In2Ga2As3Sb [Cm]
functional: SevenNet-0 (machine-learned potential)
conventional cell volume: 452.2 Å³
number of formula units Z: 2

La2Si2Sb [R-3m]
functional: r2SCAN
conventional cell volume (hexagonal axes): 401.4 Å³
number of formula units Z: 3

eta-TiNi3 [P63/mmc]
functional: PBEsol
conventional cell volume (16 atoms): 180.2 Å³

filled skutterudite LaRu4As12 [Im-3]
functional: r2SCAN
conventional cell volume (34 atoms): 624.2 Å³

Lu-Sc-Re-Ni compound Lu2Sc2ReNi3 [Pn-3m]
functional: r2SCAN
conventional cell volume (Z = 2): 272.2 Å³

strontium nickelate [P6_322]
functional: r²SCAN+U
conventional cell volume: 137.3 Å³
number of atoms in the cell: 10
volume per atom: 13.73 Å³

Ta6Nb2O13F11 [C2/m]
functional: PBEsol
conventional cell volume (Z = 2): 985.6 Å³

Cs2Zn3N2S [P-1]
functional: r2SCAN
conventional cell volume (Z = 2): 406.9 Å³
volume per atom: 25.43 Å³

rubidium iodide [P6_3/mmc]
functional: HSEsol
conventional cell volume: 194.9 Å³
number of atoms in the cell: 4

Sr2CN2F2 [P-3m1]
functional: PBEsol
conventional cell volume (7 atoms): 115.5 Å³

La4Mn3I [Im-3m]
functional: PBE
conventional cell volume: 439.2 Å³
number of formula units Z: 2

FrPbBi [Imm2]
functional: r2SCAN
conventional cell volume (Z = 4): 550.6 Å³

europium iron oxide Eu3FeO [Pm-3m]
functional: SevenNet-0 (machine-learned potential)
conventional cell volume: 128.8 Å³
number of formula units Z: 1

germanium(IV) iodide [C2/c]
functional: r²SCAN+D3(BJ)
conventional cell volume: 862.9 Å³
number of formula units Z: 4

Th2AsI2 [R-3m]
functional: PBE
conventional cell volume (hexagonal axes): 558.3 Å³
number of atoms in the cell: 15

cadmium manganese sulfide CdMn3S4 [P-43m]
functional: r2SCAN
conventional cell volume (Z = 1): 178.9 Å³
volume per atom: 22.36 Å³

LaScAg2Cd2P4 [P3m1]
functional: PET-OMAD-S (machine-learned potential)
conventional cell volume: 401.3 Å³
number of formula units Z: 2
volume per atom: 20.07 Å³

NaTi2W7Si18N36 [P-6m2]
functional: r2SCAN
conventional cell volume: 741.8 Å³
number of atoms in the cell: 64

cobalt nickel boride CoNi7B4 [Amm2]
functional: PET-OMat-S (machine-learned potential)
conventional cell volume: 209.1 Å³
number of atoms in the cell: 24

Mg2Zn4S3Se3 [P2/m]
functional: PBEsol
conventional cell volume (12 atoms): 213.4 Å³
volume per atom: 17.78 Å³

CdZn5S4Se2 [P3m1]
functional: Stillinger-Weber (force field)
conventional cell volume (12 atoms): 259.3 Å³

Sc-Mo compound ScMo [Fd-3m]
functional: r2SCAN
conventional cell volume: 290.4 Å³
number of atoms in the cell: 16
volume per atom: 18.15 Å³

Hg5Se2Te3 [I-4m2]
functional: PET-OMAD-S+D3(BJ) (machine-learned potential)
conventional cell volume: 622.4 Å³
number of formula units Z: 2

SrIrSn2 [P21/m]
functional: r2SCAN
conventional cell volume (Z = 2): 207.2 Å³